Q: What does HSE06 give for a (100) slab of ZnPt$_{7}$Si$_{2}$ (I4/mmm) (3.9 Å thick layer) (remark: doubtful: it includes the strain energy of another functional's geometry)?
A: The surface energy is 1.82 J/m2.

Q: What does r2SCAN give for a neutral Au-on-Zn antisite (5-fold site) in Ba2Au4Zn3Ga (P-4m2) (30-atom cell)?
A: The density of states within about 0.4 eV of the Fermi level is 0.422 states/eV per atom.

Task: estimate the r2SCAN+D4 result for Ta$_{2}$CuS$_{4}$ (P3m1).
Answer: shear modulus 37 GPa and Young's modulus 94 GPa

Task: estimate the r2SCAN result for HoRh6Ge4 (P-6m2).
Answer: states at the Fermi level 0.35 per eV per atom

Task: estimate the r2SCAN result for In2GaP3 (P3m1) (-2.25% biaxial strain in the (0001) plane, other dimensions held).
Answer: energy relative to the unstrained cell 14.23 meV/atom and mean in-plane stress, positive in tension -4.386 GPa

Task: estimate the r2SCAN result for Ru$_{3}$W (Imm2).
Answer: states at the Fermi level 0.78 per eV per atom

Q: What does r2SCAN give for SnCoS (Pmn2$_{1}$)?
A: The absorption of a small sphere in water (400 to 700 nm) is 12 μm²/μm³ and the absorption of a small sphere in water (700 to 1350 nm) is 3.8 μm²/μm³.

Task: estimate the r2SCAN result for Sn$_{3}$CuRh$_{4}$Sr$_{2}$ (P$\bar{4}$m2).
Answer: states at Fermi level with spin-orbit coupling 0.42 per eV per atom